Computed values

| crystal | space group | system | theory | phonon contribution to the thermal conductivity along c at 300 K (Peierls–Boltzmann equation, GGA-PBEsol) [W/(m·K)] |
|---|---|---|---|---|
| Li4ZnWN4 | Pmmn | temperature: 300 | GGA-PBEsol | 6.90 |